Computed values

Crystal & Symmetry & System & Method & Remark & Result \\
\hline
NaErP2S6 & P-1 & - & DFT (r2SCAN) & - & second-order elastic constant C24 -5.2 GPa; second-order elastic constant C25 1.2 GPa; second-order elastic constant C26 -2.9 GPa; second-order elastic constant C34 -9.4 GPa; second-order elastic constant C35 1.2 GPa; second-order elastic constant C36 2.4 GPa \\
LiRa₂Fe₂N₃ & C2/c, No. 15 & - & DFT (r2SCAN) & - & mean-field estimate of the ordering temperature 1590 K; Curie-Weiss temperature θCW -1440 K; magnon band width 269 meV; max. magnon speed 110 km/s; lowest magnon propagation speed 13 km/s \\
EuMgCdTl & F-43m & - & DFT (r2SCAN) & - & CIELAB lightness L* 86; CIELAB red-green coordinate a* 0.00; CIE b* 11; colour coordinate C* (CIELAB) 11 \\
Cs₂TlGaCl₆ & Fm-3m, No. 225 & - & hybrid DFT (HSE06) & - & computed E_gap 3.2 eV \\
(10-14)-oriented Ca₂PCl surface & R-3m, No. 166 & - & r2SCAN+rVV10 & - & γ_surf 0.6 J/m2 \\
ZnNi₂IrO₆ & R3, No. 146 & temp. 300 K & r2SCAN+U & - & a-axis κph within one 100 nm crystallite 4.5 W m⁻¹ K⁻¹; κL along b in a single 100 nm grain 4.5 W m⁻¹ K⁻¹; c-axis lattice thermal conductivity of a single 100 nm grain 4.2 W m⁻¹ K⁻¹ \\
LuCuAs2 & P4/nmm & - & DFT (r2SCAN) & - & bulk modulus B0 99 GPa \\
KSrPO4 & Pnma & - & hybrid DFT (HSE06) & - & computed Eg^dir 7.10 eV; bandgap calculated with spin–orbit coupling (SOC) 7.10 eV \\
ThFe₂SnC & Cmcm, No. 63 & double counting: fixed, bands: pbesol, kelvin: 600 & PBEsol+DMFT at 600 K with a fixed double counting, paramagnetic & - & DMFT spectral gap in the paramagnetic state 0.0 eV; m*/m_band (DMFT) 2.20; γ_DMFT per f.u. 29.1 mJ/(mol K²); largest long-lived local moment of the paramagnet along a single axis from dynamical mean-field theory 0.91 μB; largest equal-time local moment ⟨m_z²⟩^(1/2) from dynamical mean-field theory (DMFT) 1.99 μB \\
Ba₄As & I4/m, No. 87 & - & HISS & - & density of electronic states g(E) within roughly 0.4 eV on either side of the Fermi level 0.739 states/eV per atom \\
YMg2Pd4Zn & R-3m & - & DFT (r2SCAN) & - & second-order elastic constant C11 154 GPa; second-order elastic constant C12 92.7 GPa; second-order elastic constant C13 76.8 GPa; second-order elastic constant C33 121 GPa; second-order elastic constant C44 16.2 GPa; second-order elastic constant C14 -17.4 GPa \\
Rb₂MnTe₂ & Ibam, No. 72 & - & r2SCAN+rVV10 & - & G-modulus 7.2 GPa; elastic modulus 19.2 GPa; Poisson's ratio ν 0.34; volumetric mass density 4.12 g/cc; bulk modulus 19.4 GPa; universal anisotropy index A^U 1.9 \\
Ca3Pd5Ga6 & Pmmn & - & DFT (r2SCAN) & - & volume 18 A^3/atom \\
LaY₃O₆ & C2, No. 5 & - & DFT (r2SCAN) & - & percentage change in lattice constant a for a volume change of 1% 0.34; per cent change in b-axis length for a unit-cell volume change of 1 per cent 0.32; percentage lattice strain Δc/c at 1% volume dilatation 0.35 \\
Ba4SeS3 & Cmmm & - & r2SCAN+rVV10 with HSE06 band edges & - & Fermi-level limit for hole doping measured upward from the top of the valence band -0.13 eV; n-type doping limit (E_CBM − EF) -1.51 eV \\
SrCu₂GeS₄ & C2, No. 5 & - & DFT (r2SCAN) & - & ratio of bulk to shear moduli (K/G) 2.10; longitudinal acoustic velocity 4.26 km/s; transverse elastic wave velocity vt 2.30 km/s; vm 2.57 km/s; TD 276 K; minimum lattice thermal conductivity 0.64 W m⁻¹ K⁻¹ \\
CaPtN & P4₂/mmc, No. 131 & - & DFT (r2SCAN) & - & hyperbolic bandwidth 1.43 eV; mean interband ε″ (800–2500 nm) 12 \\
HgZn(AsO₄)(OH) & Pnma, No. 62 & - & DFT (r2SCAN) & - & me* 0.39 m₀ \\
Fe₇₄Ti₁₀P₁₆ metallic glass & - & - & DFT (r2SCAN) & a learned potential made the glass & specific mass 6.86 g/cc \\
CsKV₂Cl₈ & R-3, No. 148 & - & hybrid DFT (HSE06) & - & computed E_gap 3.6 eV \\
CaZn₂AlSi & Imm2, No. 44 & - & DFT (r2SCAN) & - & mean Bader effective charge QB of Ca 1.38 e; mean Bader effective charge QB of Zn -0.54 e; mean Bader effective charge QB of Al 1.30 e; mean Bader effective charge QB of Si -1.60 e \\
alpha-Hg2MoO4 & C2/c & at 300 K & r2SCAN+rVV10 & - & κph 2.3 W m⁻¹ K⁻¹; isotope-pure lattice thermal conductivity (LTC) 2.3 W m⁻¹ K⁻¹; lattice thermal conductivity κL for 100 nm grains 1.7 W m⁻¹ K⁻¹; lattice contribution to the thermal diffusivity 1.1 mm²/s; volumetric heat capacity at constant volume 2.09 MJ/(m³ K); heat-capacity-weighted anharmonic linewidth (% of frequency) 3.2 \\
Mn₂PtGe & P4/mmm, No. 123 & - & AM05 & - & volume 13 A^3/atom \\
BaCu₄F₁₂ & Im-3m, No. 229 & - & DFT (r2SCAN) & - & closest Cu–F contact distance 1.94 angstrom; closest Ba–F contact distance 2.70 angstrom \\